With DFT (r2SCAN), we obtain for NiRhHg4 [P4/mmm] a shear elastic modulus of 37 GPa and a tensile modulus of 98 GPa.
With r²SCAN+rVV10, we obtain for CuBeI$_{3}$ [C222$_{1}$, orthorhombic] a shear elastic modulus of 14 GPa and a tensile modulus of 36 GPa.
Calculations on BC$_{6}$ [R$\bar{3}$, rhombohedral] with DFT (r2SCAN) yield a shear elastic modulus of 352 GPa and a tensile modulus of 805 GPa.
With DFT (r2SCAN), we obtain for GdNbReB$_{6}$ [Pmma, orthorhombic] a shear elastic modulus of 210 GPa and a tensile modulus of 494 GPa.
With DFT-PBE, we obtain for Ti$_{3}$B$_{2}$O [Cmmm, orthorhombic] a shear elastic modulus of 136 GPa and a tensile modulus of 337 GPa.
With DFT (r2SCAN), we obtain for YAlF$_{6}$ [R$\bar{3}$, rhombohedral] a shear elastic modulus of 25 GPa and a tensile modulus of 43 GPa.
With DFT (r2SCAN), we obtain for KZnBi$_{2}$ [I4/mmm, tetragonal] a shear elastic modulus of 12 GPa and a tensile modulus of 30 GPa.
With r²SCAN+rVV10, we obtain for orthorhombic Sb$_{2}$O$_{3}$ [Pccn, orthorhombic] (spin polarization neglected) a shear elastic modulus of 29.9 GPa and a tensile modulus of 68.9 GPa.
Calculations on GdSc$_{4}$N$_{5}$ [C2/m, monoclinic] with DFT (r2SCAN) yield a shear elastic modulus of 147 GPa and a tensile modulus of 352 GPa.
Calculations on Li$_{2}$Mg$_{2}$In [R$\bar{3}$m, rhombohedral] with DFT-PBEsol yield a shear elastic modulus of 24 GPa and a tensile modulus of 59 GPa.
With DFT (r2SCAN), we obtain for YbAuGe [P6$_{3}$/mmc, hexagonal] a shear elastic modulus of 37 GPa and a tensile modulus of 96 GPa.
Calculations on ZnCN$_{2}$ [R$\bar{3}$m, rhombohedral] with DFT (r2SCAN) yield a shear elastic modulus of 34 GPa and a tensile modulus of 94 GPa.
Calculations on LiRuGa$_{2}$ [Fm$\bar{3}$m, cubic] with DFT (r2SCAN) yield a shear elastic modulus of 46 GPa and a tensile modulus of 124 GPa.
Calculations on Li2HF [R-3m] with DFT (r2SCAN) yield a shear elastic modulus of 49 GPa and a tensile modulus of 112 GPa.
Calculations on CuGa$_{2}$O$_{4}$ [I4$_{1}$/amd, tetragonal] with r²SCAN+rVV10 yield a shear elastic modulus of 74 GPa and a tensile modulus of 197 GPa.
Calculations on ScAlCO [R$\bar{3}$m, rhombohedral] with DFT (r2SCAN) yield a shear elastic modulus of 130 GPa and a tensile modulus of 316 GPa.
Calculations on CsNa$_{2}$I$_{3}$ [Immm, orthorhombic] with r²SCAN+rVV10 yield a shear elastic modulus of 7 GPa and a tensile modulus of 18 GPa.
With DFT (r2SCAN), we obtain for LiScHf$_{2}$N$_{4}$ [I$\bar{4}$m2, tetragonal] a shear elastic modulus of 159.7 GPa and a tensile modulus of 384 GPa.
Calculations on MgHfCu [P4/nmm, tetragonal] with DFT-PBE yield a shear elastic modulus of 50 GPa and a tensile modulus of 123 GPa.
With r²SCAN+U, we obtain for layered LiCrO$_{2}$ a shear elastic modulus of 87.1 GPa and a tensile modulus of 216 GPa.
With DFT-PBE, we obtain for Gd$_{4}$Mg$_{3}$Au$_{9}$ [Pm$\bar{3}$m, cubic] a shear elastic modulus of 11 GPa and a tensile modulus of 32 GPa.
With r²SCAN+U, we obtain for Li6NiCl8 [Fm-3m] a shear elastic modulus of 20.7 GPa and a tensile modulus of 51 GPa.
With DFT (r2SCAN), we obtain for Pt2CuZn [P4/mmm] a shear elastic modulus of 65.9 GPa and a tensile modulus of 178 GPa.
Calculations on Rb$_{2}$NaAu$_{3}$As$_{2}$ [R$\bar{3}$m, rhombohedral] with r²SCAN+rVV10 yield a shear elastic modulus of 11.7 GPa and a tensile modulus of 31.1 GPa.
With DFT (r2SCAN), we obtain for VCrFeSb₃ (vanadium chromium iron antimonide) [R3c, No. 161] a shear elastic modulus of 42 GPa and a tensile modulus of 106 GPa.
Calculations on RbIO$_{3}$ [R3m, rhombohedral] with r²SCAN+rVV10 yield a shear elastic modulus of 20 GPa and a tensile modulus of 49 GPa.
Calculations on AlSbO$_{3}$ [R$\bar{3}$, rhombohedral] with r²SCAN+rVV10 yield a shear elastic modulus of 35 GPa and a tensile modulus of 85 GPa.
Calculations on CaTe [F$\bar{4}$3m, cubic] with r²SCAN+rVV10 yield a shear elastic modulus of 4 GPa and a tensile modulus of 10 GPa.
With DFT-PBE, we obtain for Heusler YPd$_{2}$In a shear elastic modulus of 31.5 GPa and a tensile modulus of 86 GPa.
With DFT (r2SCAN), we obtain for PuCr$_{2}$B$_{6}$ [Immm, orthorhombic] a shear elastic modulus of 213.8 GPa and a tensile modulus of 496 GPa.
Calculations on B2 LaZn with DFT (r2SCAN) yield a shear elastic modulus of 27 GPa and a tensile modulus of 69 GPa.
With DFT-PBE, we obtain for Ni$_{3}$SeS [R3, rhombohedral] a shear elastic modulus of 51 GPa and a tensile modulus of 132 GPa.